Computed values

## Li2In2SiS6 [Cc, no. 9], temperature: 300 K
r2SCAN meta-GGA results
median heat-carrier MFP: 64 nm
thermal-conductivity-weighted median phonon group velocity: 2.2 km s⁻¹
median lifetime of the phonons responsible for heat conduction: 23 ps

## AuP [Imma], at 600 K
r2SCAN meta-GGA results
median heat-carrier MFP: 23 nm
thermal-conductivity-weighted median phonon group velocity: 2.1 km s⁻¹
median lifetime of the phonons responsible for heat conduction: 14 ps

## Sr3Mg2Cu2As4 [P-3m1, no. 164], temperature: 300 K
r2SCAN meta-GGA results
median heat-carrier MFP: 21 nm
thermal-conductivity-weighted median phonon group velocity: 2.4 km s⁻¹
median lifetime of the phonons responsible for heat conduction: 8.1 ps

## LaOSe [Cmce, no. 64], temperature: 300 K
r2SCAN meta-GGA results
median heat-carrier MFP: 8.1 nm
thermal-conductivity-weighted median phonon group velocity: 2.5 km s⁻¹
median lifetime of the phonons responsible for heat conduction: 3.7 ps

## Bi12NbO20 [I23, no. 197], temperature: 300 K
r2SCAN meta-GGA results
median heat-carrier MFP: 21 nm
thermal-conductivity-weighted median phonon group velocity: 1.6 km s⁻¹
median lifetime of the phonons responsible for heat conduction: 12 ps

## Li2O [Fm-3m, no. 225], temperature: 300 K
r2SCAN meta-GGA results
median heat-carrier MFP: 11 nm
thermal-conductivity-weighted median phonon group velocity: 5.7 km s⁻¹
median lifetime of the phonons responsible for heat conduction: 1.9 ps

## Ag2PdPt3S8 [P2/m], at 600 K
r2SCAN meta-GGA results
median heat-carrier MFP: 40 nm
thermal-conductivity-weighted median phonon group velocity: 2.0 km s⁻¹
median lifetime of the phonons responsible for heat conduction: 17 ps

## Ce3MgAlS7 [P6_3, no. 173], temperature: 600 K
r2SCAN meta-GGA results
median heat-carrier MFP: 20 nm
thermal-conductivity-weighted median phonon group velocity: 2.4 km s⁻¹
median lifetime of the phonons responsible for heat conduction: 6.6 ps

## Fe2TiSi [Fm-3m, no. 225], temperature: 600 K
r2SCAN meta-GGA results
median heat-carrier MFP: 24 nm
thermal-conductivity-weighted median phonon group velocity: 3.6 km s⁻¹
median lifetime of the phonons responsible for heat conduction: 8.0 ps

## Ba2LuFeO6 [Fm-3m, no. 225], temperature: 300 K
r2SCAN+U results
median heat-carrier MFP: 54 nm
thermal-conductivity-weighted median phonon group velocity: 2.9 km s⁻¹
median lifetime of the phonons responsible for heat conduction: 15 ps

## HoOCl [P4/nmm, no. 129], temperature: 300 K
r2SCAN meta-GGA results
median heat-carrier MFP: 8.8 nm
thermal-conductivity-weighted median phonon group velocity: 2.6 km s⁻¹
median lifetime of the phonons responsible for heat conduction: 4.0 ps

## Rb3Ce2YTe6 [C2/m], at 600 K
r2SCAN+rVV10 results
median heat-carrier MFP: 7.9 nm
thermal-conductivity-weighted median phonon group velocity: 1.5 km s⁻¹
median lifetime of the phonons responsible for heat conduction: 5.2 ps